Computed values

We ran r2SCAN on Zr$_2$N [I4$_1$/amd] and found that its Fermi-level DOS projected onto Zr 4d orbitals (per eV per Zr atom) is 0.55 and its Fermi-level DOS projected onto N 2p orbitals (per eV per N atom) is 0.064.

We ran r2SCAN on Ca$_6$RhAu$_2$ [P-62m] and found that its Fermi-level DOS projected onto Ca 3d orbitals (per eV per Ca atom) is 0.27, its Fermi-level DOS projected onto Rh 4d orbitals (per eV per Rh atom) is 0.18 and its Fermi-level DOS projected onto Au 5d orbitals (per eV per Au atom) is 0.024.

When Ba$_5$Ti$_4$MoO$_{15}$ [Cmmm] is calculated with r2SCAN+U, the Fermi-level DOS projected onto Ba 5d orbitals (per eV per Ba atom) is 0.004, the Fermi-level DOS projected onto Ti 3d orbitals (per eV per Ti atom) is 0.007, the Fermi-level DOS projected onto Mo 4d orbitals (per eV per Mo atom) is 0.40 and the Fermi-level DOS projected onto O 2p orbitals (per eV per O atom) is 0.017.

We ran r2SCAN on Nb2W3Mo2 [C2/m] and found that its Fermi-level DOS projected onto Nb 4d orbitals (per eV per Nb atom) is 0.38, its Fermi-level DOS projected onto W 5d orbitals (per eV per W atom) is 0.34 and its Fermi-level DOS projected onto Mo 4d orbitals (per eV per Mo atom) is 0.36.

We ran r2SCAN on Sc8P3OS4 [R-3m] and found that its Fermi-level DOS projected onto Sc 3d orbitals (per eV per Sc atom) is 0.65, its Fermi-level DOS projected onto P 3p orbitals (per eV per P atom) is 0.059, its Fermi-level DOS projected onto O 2p orbitals (per eV per O atom) is 0.047 and its Fermi-level DOS projected onto S 3p orbitals (per eV per S atom) is 0.065.

When CaLaZnSi$_3$ [Fmmm] is calculated with r2SCAN, the Fermi-level DOS projected onto Ca 3d orbitals (per eV per Ca atom) is 0.40, the Fermi-level DOS projected onto La 5d orbitals (per eV per La atom) is 0.56, the Fermi-level DOS projected onto La 4f orbitals (per eV per La atom) is 0.11, the Fermi-level DOS projected onto Zn 3d orbitals (per eV per Zn atom) is 0.012 and the Fermi-level DOS projected onto Si 3p orbitals (per eV per Si atom) is 0.16.

We ran r2SCAN on SrCu2P4 [Fddd] and found that its Fermi-level DOS projected onto Sr 4d orbitals (per eV per Sr atom) is 0.082, its Fermi-level DOS projected onto Cu 3d orbitals (per eV per Cu atom) is 0.054 and its Fermi-level DOS projected onto P 3p orbitals (per eV per P atom) is 0.13.

When YNb$_6$Sn$_6$ [Immm] is calculated with r2SCAN, the Fermi-level DOS projected onto Y 4d orbitals (per eV per Y atom) is 0.11, the Fermi-level DOS projected onto Nb 4d orbitals (per eV per Nb atom) is 0.35, the Fermi-level DOS projected onto Sn 5s orbitals (per eV per Sn atom) is 0.018 and the Fermi-level DOS projected onto Sn 5p orbitals (per eV per Sn atom) is 0.13.

We ran r2SCAN on Tm$_5$Ir$_3$ [P6$_3$/mcm] and found that its Fermi-level DOS projected onto Tm 5d orbitals (per eV per Tm atom) is 0.51 and its Fermi-level DOS projected onto Ir 5d orbitals (per eV per Ir atom) is 0.19.

When Pd$_5$InSe [P4/mmm] is calculated with r2SCAN, the Fermi-level DOS projected onto Pd 4d orbitals (per eV per Pd atom) is 0.38, the Fermi-level DOS projected onto In 5s orbitals (per eV per In atom) is 0.044, the Fermi-level DOS projected onto In 5p orbitals (per eV per In atom) is 0.26 and the Fermi-level DOS projected onto Se 4p orbitals (per eV per Se atom) is 0.58.

When Ti$_3$Co$_4$Sn [P4/mmm] is calculated with r2SCAN, the Fermi-level DOS projected onto Ti 3d orbitals (per eV per Ti atom) is 0.65, the Fermi-level DOS projected onto Co 3d orbitals (per eV per Co atom) is 0.15, the Fermi-level DOS projected onto Sn 5s orbitals (per eV per Sn atom) is 0.010 and the Fermi-level DOS projected onto Sn 5p orbitals (per eV per Sn atom) is 0.10.

We ran r2SCAN+U on CaCoO$_3$ [C2/c] and found that its Fermi-level DOS projected onto Ca 3d orbitals (per eV per Ca atom) is 0.008, its Fermi-level DOS projected onto Co 3d orbitals (per eV per Co atom) is 0.15 and its Fermi-level DOS projected onto O 2p orbitals (per eV per O atom) is 0.14.

We ran r2SCAN on AgInGaSn [Pmm2] and found that its Fermi-level DOS projected onto Sn 5p orbitals (per eV per Sn atom) is 0.36.

When Ni$_5$SnS$_2$ [I4/mmm] is calculated with r2SCAN+rVV10, the Fermi-level DOS projected onto Ni 3d orbitals (per eV per Ni atom) is 0.43, the Fermi-level DOS projected onto Sn 5s orbitals (per eV per Sn atom) is 0.011, the Fermi-level DOS projected onto Sn 5p orbitals (per eV per Sn atom) is 0.17 and the Fermi-level DOS projected onto S 3p orbitals (per eV per S atom) is 0.37.

We ran r2SCAN on MnPdPt4As [P4/mmm] and found that its Fermi-level DOS projected onto Mn 3d orbitals (per eV per Mn atom) is 0.16, its Fermi-level DOS projected onto Pd 4d orbitals (per eV per Pd atom) is 0.22, its Fermi-level DOS projected onto Pt 5d orbitals (per eV per Pt atom) is 0.29, its Fermi-level DOS projected onto As 4s orbitals (per eV per As atom) is 0.041 and its Fermi-level DOS projected onto As 4p orbitals (per eV per As atom) is 0.22.

We ran r2SCAN on FeIr$_2$ [Cm] and found that its Fermi-level DOS projected onto Fe 3d orbitals (per eV per Fe atom) is 0.47 and its Fermi-level DOS projected onto Ir 5d orbitals (per eV per Ir atom) is 0.69.

When Y$_2$Au$_4$Zn$_3$Al [P-4m2] is calculated with r2SCAN, the Fermi-level DOS projected onto Y 4d orbitals (per eV per Y atom) is 1.02, the Fermi-level DOS projected onto Au 5d orbitals (per eV per Au atom) is 0.079, the Fermi-level DOS projected onto Zn 3d orbitals (per eV per Zn atom) is 0.011 and the Fermi-level DOS projected onto Al 3p orbitals (per eV per Al atom) is 0.63.

We ran r2SCAN on Nb$_6$FeRu$_5$ [C2/m] and found that its Fermi-level DOS projected onto Nb 4d orbitals (per eV per Nb atom) is 1.07, its Fermi-level DOS projected onto Fe 3d orbitals (per eV per Fe atom) is 0.34 and its Fermi-level DOS projected onto Ru 4d orbitals (per eV per Ru atom) is 0.70.

We ran r2SCAN on CrNi$_9$Al$_2$ [P4/mmm] and found that its Fermi-level DOS projected onto Cr 3d orbitals (per eV per Cr atom) is 0.95, its Fermi-level DOS projected onto Ni 3d orbitals (per eV per Ni atom) is 0.81 and its Fermi-level DOS projected onto Al 3p orbitals (per eV per Al atom) is 0.099.

When YRh$_5$Sb$_2$ [Immm] is calculated with r2SCAN, the Fermi-level DOS projected onto Y 4d orbitals (per eV per Y atom) is 0.39, the Fermi-level DOS projected onto Rh 4d orbitals (per eV per Rh atom) is 0.79, the Fermi-level DOS projected onto Sb 5s orbitals (per eV per Sb atom) is 0.055 and the Fermi-level DOS projected onto Sb 5p orbitals (per eV per Sb atom) is 0.23.

We ran r2SCAN on SrPdAgSn2 [I-4m2] and found that its Fermi-level DOS projected onto Sr 4d orbitals (per eV per Sr atom) is 0.47, its Fermi-level DOS projected onto Pd 4d orbitals (per eV per Pd atom) is 0.31, its Fermi-level DOS projected onto Ag 4d orbitals (per eV per Ag atom) is 0.079, its Fermi-level DOS projected onto Sn 5s orbitals (per eV per Sn atom) is 0.052 and its Fermi-level DOS projected onto Sn 5p orbitals (per eV per Sn atom) is 0.54.

We ran r2SCAN on Sr$_5$IrAg [C2/c] and found that its Fermi-level DOS projected onto Sr 4d orbitals (per eV per Sr atom) is 0.51, its Fermi-level DOS projected onto Ir 5d orbitals (per eV per Ir atom) is 0.11 and its Fermi-level DOS projected onto Ag 4d orbitals (per eV per Ag atom) is 0.014.

We ran r2SCAN on BaSn5 [P6/mmm] and found that its Fermi-level DOS projected onto Ba 5d orbitals (per eV per Ba atom) is 0.29, its Fermi-level DOS projected onto Sn 5s orbitals (per eV per Sn atom) is 0.081 and its Fermi-level DOS projected onto Sn 5p orbitals (per eV per Sn atom) is 0.42.

We ran r2SCAN on CaNbNi10 [Pmmm] and found that its Fermi-level DOS projected onto Ca 3d orbitals (per eV per Ca atom) is 0.15, its Fermi-level DOS projected onto Nb 4d orbitals (per eV per Nb atom) is 0.94 and its Fermi-level DOS projected onto Ni 3d orbitals (per eV per Ni atom) is 0.73.